Calculated properties

Task: estimate the HSE06 with spin-orbit coupling where it matters, averaged at 300 K, over all directions result for Be3P2 [Ibam].
Answer: HSE06 mean hole effective mass mh* 0.27 m0

Q: What does HSE06 with spin-orbit coupling where it matters, averaged at 300 K, over all directions give for AgAlSiSe4 [I-4]?
A: The HSE06 mean hole effective mass mh* is 1.54 m0.

Task: estimate the HSE06 with spin-orbit coupling where it matters, averaged at 300 K, over all directions result for MgSc2O4 [Cmce].
Answer: HSE06 mean hole effective mass mh* 1.89 m0

Q: What does HSE06 with spin-orbit coupling where it matters, averaged at 300 K, over all directions give for ordered Mg0.5Hg0.25Zn0.25Se [I-42m]?
A: The HSE06 mean hole effective mass mh* is 0.91 m0.

Q: What does HSE06 with spin-orbit coupling where it matters, averaged at 300 K give for In3ClF2 [P21/m]?
A: The HSE06 mean hole effective mass mh* is 0.46 m0.